| crystal | symmetry | functional | nearest neighbours (Ru–O) [Å] | nearest neighbours (Rb–O) [Å] |
|---|---|---|---|---|
| Rb3RuO3 | Cmcm | r²SCAN | 1.81 | 2.80 |